DFT results

| formula | symmetry | theory | remark | result |
|---|---|---|---|---|
| Bi2MgO6 | P42/mnm | r2SCAN meta-GGA | - | unit cell volume 229.0 Å³; number of atoms in the cell 18 |
| TaPd4Au3 | I4/mmm | r2SCAN meta-GGA | - | unit cell volume 258.6 Å³; number of atoms in the cell 16 |
| KTi12Se16 | P-1 | r2SCAN meta-GGA | - | unit cell volume (Z = 1) 618.0 Å³ |
| SrPd2In | Pmmn | r2SCAN meta-GGA | - | unit cell volume 191.4 Å³; number of atoms in the cell 8 |
| Cd3Mg2STe4 | Cm | PET-OMAD-S (machine-learned potential) | - | unit cell volume 632.2 Å³; number of formula units Z 2; volume per atom 31.61 Å³ |
| HgAlGaSe2 | C2/m | DFT-LDA | - | unit cell volume 513.2 Å³; number of atoms in the cell 20; volume per atom 25.66 Å³ |
| HgTaS2 | P63/mmc | DFT (PBEsol) | - | unit cell volume 165.1 Å³; number of atoms in the cell 8 |
| Cd4SSe2Te | R3m | r2SCAN meta-GGA | doubtful | unit cell volume (hexagonal axes) 564.4 Å³; number of atoms in the cell 24 |
| Co2GeTe5 | Pnma | r2SCAN+rVV10 | - | unit cell volume 787.8 Å³; number of atoms in the cell 32 |
| ordered Cd0.5Mg0.25Zn0.25Te | Amm2 | PET-OMAD-S+D3(BJ) (machine-learned potential) | - | unit cell volume 498.3 Å³; number of atoms in the cell 16 |
| KCu2S3 | Cmcm | r2SCAN meta-GGA | - | unit cell volume (Z = 4) 500.9 Å³ |
| Ru3Mo5 | C2/m | PET-MAD-S 1.6 (machine-learned potential) | - | unit cell volume 238.0 Å³; number of formula units Z 2; volume per atom 14.87 Å³ |
| YScAu2O6 | P2/m | r2SCAN meta-GGA | - | unit cell volume (Z = 1) 137.0 Å³ |
| MnNiAs2 | P-3m1 | DFT (PBE) | not the ground state | unit cell volume (Z = 1) 59.83 Å³ |
| Rb2Sc2Bi2Te | I4/mmm | DFT (PBEsol) | - | unit cell volume 521.3 Å³; number of atoms in the cell 14 |
| Na3As-type Rb3Sb | - | PET-OMAD-S (machine-learned potential) | - | unit cell volume (Z = 2) 378.8 Å³ |